strontium rhodium tantalum oxide Sr₄RhTaO₈ (#65), vacant Ta site / r2SCAN with HSE06 band edges (remark: further charges may be stable) / dFC (electron capture, initial charge state -3) 0.28 eV / spectral width of the emission at T = 300 K (e⁻ capture, initial q = -3) 0.28 eV
calcium silver oxide CaAg₂O₄ (#88), antisite Ca on the Ag sublattice / r2SCAN with HSE06 band edges (remark: further charges may be stable) / structural relaxation energy after a defect of charge -1 captures a hole 0.17 eV / mean phonon energy of the q → q + 1 hole-capture transition with q = -1 37 meV / lower-bound estimate of the Huang–Rhys parameter S for hole trapping in charge state -1 4.6